Compound  Symmetry  Functional  Result
intermetallic Ta<sub>3</sub>V<sub>3</sub>Co<sub>10</sub>  Imm2, orthorhombic  PET-OMat-S (machine-learned potential)  cell volume V (Z = 2) 393.4 Å³
Cu<sub>2</sub>Ge (copper germanide)  Pnma, orthorhombic  r2SCAN  cell volume V 158.6 Å³; number of atoms in the cell 12